DFT results

Cu$_{2}$ZnSiS$_{4}$(010) covered by GeSe(100) was studied in r2SCAN+rVV10 with HSE06 band edges, where its barrier height for holes going from GeSe to Cu$_{2}$ZnSiS$_{4}$ equals 0.49 eV and its barrier height for electrons going from Cu$_{2}$ZnSiS$_{4}$ to GeSe equals -0.87 eV.
GaSb(100) covered by cubic CdSe(100), lattice match 2 was studied in r2SCAN+rVV10 with HSE06 band edges, where its barrier height for holes going from CdSe to GaSb equals -1.14 eV.
Within r2SCAN+rVV10 with HSE06 band edges, Pm-3m CsCl(100) on Fm-3m MgO(100) is found to have a barrier height for holes going from CsCl to MgO of -1.80 eV and a barrier height for electrons going from MgO to CsCl of -1.91 eV.
monoclinic HfO$_{2}$(111) covered by Cs$_{2}$O(10$\bar{1}$4) was studied in r2SCAN+rVV10 with HSE06 band edges, where its barrier height for holes going from Cs$_{2}$O to HfO$_{2}$ equals 2.71 eV and its barrier height for electrons going from HfO$_{2}$ to Cs$_{2}$O equals -0.69 eV.
Within r2SCAN+rVV10 with HSE06 band edges, B$_{6}$As(10$\bar{1}$1) covered by cubic ZnS(110) is found to have a barrier height for holes going from ZnS to B$_{6}$As of -0.686 eV and a barrier height for electrons going from B$_{6}$As to ZnS of -0.673 eV.
Within r2SCAN+rVV10 with HSE06 band edges, LaCuOSe(100) covered by MoSe$_{2}$(0001) is found to have a barrier height for holes going from MoSe$_{2}$ to LaCuOSe of -0.68 eV and a barrier height for electrons going from LaCuOSe to MoSe$_{2}$ of -1.90 eV.
BaS$_{3}$(001) covered by CsCl(110) was studied in r2SCAN+rVV10 with HSE06 band edges, where its barrier height for holes going from CsCl to BaS$_{3}$ equals -0.216 eV and its barrier height for electrons going from BaS$_{3}$ to CsCl equals 3.92 eV.
Within r2SCAN+rVV10 with HSE06 band edges, Pca21 HfO2(210) on R-3 CaPtF6(01-12) is found to have a barrier height for holes going from HfO$_{2}$ to CaPtF$_{6}$ of 1.01 eV and a barrier height for electrons going from CaPtF$_{6}$ to HfO$_{2}$ of 2.40 eV.
Within r2SCAN+rVV10 with HSE06 band edges, ZnTe(110) covered by Cu$_{3}$VS$_{4}$(110) is found to have a barrier height for holes going from Cu$_{3}$VS$_{4}$ to ZnTe of -0.28 eV and a barrier height for electrons going from ZnTe to Cu$_{3}$VS$_{4}$ of -0.31 eV.
Within r2SCAN+rVV10 with HSE06 band edges, hexagonal Si$_{3}$N$_{4}$(0001) covered by BaF$_{2}$(111), lattice match 2 is found to have a barrier height for holes going from BaF$_{2}$ to Si$_{3}$N$_{4}$ of -4.49 eV and a barrier height for electrons going from Si$_{3}$N$_{4}$ to BaF$_{2}$ of -1.45 eV.
CsCl(110) covered by Ca$_{3}$SnO(110) was studied in r2SCAN+rVV10 with HSE06 band edges, where its barrier height for holes going from Ca$_{3}$SnO to CsCl equals 5.99 eV and its barrier height for electrons going from CsCl to Ca$_{3}$SnO equals -0.359 eV.
Within r2SCAN+rVV10 with HSE06 band edges, LaOF(001) covered by PbSe(100) is found to have a barrier height for holes going from PbSe to LaOF of 2.37 eV and a barrier height for electrons going from LaOF to PbSe of -3.71 eV.
CdSnAs$_{2}$(110) covered by ZnSnSb$_{2}$(110) was studied in r2SCAN+rVV10 with dielectric-dependent hybrid r2SCAN band edges (remark: not checked against measurements), where its barrier height for holes going from ZnSnSb$_{2}$ to CdSnAs$_{2}$ equals 0.54 eV and its barrier height for electrons going from CdSnAs$_{2}$ to ZnSnSb$_{2}$ equals 0.67 eV.
I4/mmm Ba2ZrO4(001) on Pm-3m BaZrO3(100) was studied in r2SCAN+rVV10 with HSE06 band edges, where its barrier height for holes going from Ba$_{2}$ZrO$_{4}$ to BaZrO$_{3}$ equals 0.09 eV and its barrier height for electrons going from BaZrO$_{3}$ to Ba$_{2}$ZrO$_{4}$ equals 0.03 eV.
Within r2SCAN+rVV10 with HSE06 band edges, HfSe$_{3}$(001) covered by monoclinic HfZrO$_{4}$(001) [ferroelectric hafnia (100)] is found to have a barrier height for holes going from HfZrO$_{4}$ to HfSe$_{3}$ of -2.70 eV and a barrier height for electrons going from HfSe$_{3}$ to HfZrO$_{4}$ of 2.20 eV.
cubic ZnS(111)A covered by HfS$_{2}$(0001) was studied in r2SCAN+rVV10 with HSE06 band edges, where its barrier height for holes going from HfS$_{2}$ to ZnS equals -1.45 eV and its barrier height for electrons going from ZnS to HfS$_{2}$ equals -3.01 eV.